Computed values

At the vdW-DF-C09 level, SrAl2Si2 (P-3m1, trigonal) shows a cell volume (5 atoms) of 111.8 Å³ and a volume per atom of 22.37 Å³.
At the r2SCAN+rVV10 level, CsRb2Cl3 (P-3m1) shows a cell volume of 222.5 Å³ and a number of formula units Z of 1.
At the r2SCAN level, HfMoC2 (P63/mmc) shows a cell volume (Z = 2) of 89.44 Å³ and a volume per atom of 11.18 Å³.
According to r2SCAN, Si4C (R3m) has a cell volume (hexagonal axes, Z = 6) of 477.5 Å³.
According to r2SCAN+rVV10, LiBiS2 (R-3m, rhombohedral) has a cell volume (hexagonal axes, Z = 3) of 254.2 Å³.
At the r2SCAN level, BiScO3 (R3c, rhombohedral) shows a cell volume (hexagonal axes, 30 atoms) of 414.0 Å³.
At the r2SCAN+U level, Co4Nb2O9 (P-3c1, trigonal) shows a cell volume (30 atoms) of 327.9 Å³.
According to PBE+D3(BJ), SnSbBr (P3m1, trigonal) has a cell volume of 93.60 Å³ and a number of atoms in the cell of 3.
At the BEEF-vdW level, Ta5Al (C2/m, monoclinic) shows a cell volume of 216.3 Å³ and a number of formula units Z of 2.
At the HISS level, InGaPSb (P3m1, trigonal) shows a cell volume of 106.8 Å³, a number of formula units Z of 1 and a volume per atom of 26.69 Å³.
At the SOGGA level, TiNb3MoNi (I4/mmm, tetragonal) shows a cell volume of 374.4 Å³, a number of formula units Z of 4 and a volume per atom of 15.60 Å³.
At the WC level, Sr2MgAu (Amm2, orthorhombic) shows a cell volume (Z = 2) of 257.8 Å³.
At the r2SCANh level, Lu2MgHfO6 (P21/c, monoclinic) shows a cell volume of 226.0 Å³, a number of formula units Z of 2 and a volume per atom of 11.30 Å³.
At the r2SCAN level, LaNi3PtB (P6/mmm) shows a cell volume (Z = 2) of 165.8 Å³.
According to r2SCAN, MgSc2S4 (Fd-3m) has a cell volume (56 atoms) of 1212 Å³.
According to r2SCANh, Ra2PbTiO6 (Fm-3m) has a cell volume (40 atoms) of 579.2 Å³ and a volume per atom of 14.48 Å³.